Computed values

We ran DFT (r2SCAN) on CmS2 (P21/m) and found that its unit cell volume is 124.7 Å³, its number of atoms in the cell is 6 and its volume per atom is 20.78 Å³.